DFT results

Re2BiCsO8 (P-3m1, #164)
functional: PET-OMAD-S (machine-learned potential)
volume of the unit cell (12 atoms): 266.2 Å³

Zn2MgSe3 (P3m1, #156)
functional: DFT (LDA)
volume of the conventional unit cell (Z = 2): 277.1 Å³